Computed values

Ti0.75Nb2.25B4 in Immm, orthorhombic, statistically disordered mixed crystal by r2SCAN → formation energy -0.90 eV per atom
Mg3MoN3 in Cmcm by r2SCAN → formation energy -0.73 eV per atom
ordered Zr0.5Ti0.5Se2 in P2/m, monoclinic by r²SCAN+rVV10 → formation energy -1.42 eV per atom
HfFeAg4 in F-43m, cubic by SevenNet-0 (machine-learned potential) → formation energy 0.27 eV per atom